Simulation summary

At the r²SCAN level, Fr3Na(O2)4 [I-42m] shows a mean Bader charge (Fr) of 0.90 e, a mean Bader charge (Na) of 0.90 e and a mean Bader charge (O) of -0.45 e.
At the r2SCAN with HSE06 band edges level, a vacancy on the Bi sublattice in Bi2MgO4 [C2/m, No. 12] (at the defect's most favorable μ limit) shows a formation energy with Fermi level in mid gap of 2.18 eV.
At the r2SCAN+rVV10 level, Pnma Nb2C(201) on P6/mmm TaB2(10-11) shows a work of separation of 3.63 J/m², a shortest distance across of 1.62 Å and a contact potential of -0.693 eV.
At the r²SCAN level, Ti6GaP2 [P-62m, No. 189] shows a states at the Fermi level of 0.36 per eV per atom.
According to r²SCAN, In3AlN4 [Cm] has a rms displacement along one axis at 298 K (In) of 0.069 Å, a rms displacement along one axis at 298 K (Al) of 0.066 Å and a rms displacement along one axis at 298 K (N) of 0.072 Å.
According to r2SCAN with spin–orbit coupling, holes in Bi4V2O11 [Cm] has a Seebeck coefficient at 900 K (doping 1e+18 per cm³) of 788 μV/K, a Seebeck coefficient at 900 K (doping 1e+19 per cm³) of 590 μV/K, a Seebeck coefficient at 900 K (doping 1e+20 per cm³) of 392 μV/K and a Seebeck coefficient at 900 K (doping 1e+21 per cm³) of 196 μV/K.
According to r²SCAN, WAlGe [P3212, No. 153] has a unscreened plasma energy of free electrons of 2.84 eV, a least unscreened plasma energy over polarisations of 2.35 eV, a lowest plasmon of 20.64 eV, a sunlight absorbed by an opaque piece of 55 %, a daylight through a 10 nm film of 26 % and a width of hyperbolic range of 0.00 eV.
At the r²SCAN level, the SiGe(110)/ScCu interface shows an interface energy of -0.99 J/m².
At the r²SCAN level, a Ba2PtZn3(010) slab [Fmmm, No. 69] (terminated by a half layer of BaZn2 over BaPtZn) shows an outer atoms move out from slab middle (Zn) of -0.11 Å and an outer atoms move out from slab middle (Ba) of -0.16 Å.
According to r²SCAN, HfNbAu6 [C2/m, No. 12] has a states at the Fermi level of 0.52 per eV per atom.
According to r²SCAN, Ca3AgIn12 [P4/mmm, No. 123] has a plasma frequency of 5.95 eV, a rms Fermi velocity of 9.39 ×10⁵ m/s, a resistivity times mean free path of 13.9 ×10⁻¹⁶ Ω m², a lowest plasma frequency of 4.91 eV, a highest plasma frequency of 6.41 eV and a resistivity times mean free path along best axis of 12.1 ×10⁻¹⁶ Ω m².
According to HSE, TiCoAs [Pnma] (remark: doubtful: it includes the strain energy of another functional's geometry) has a formation energy of -0.71 eV/atom.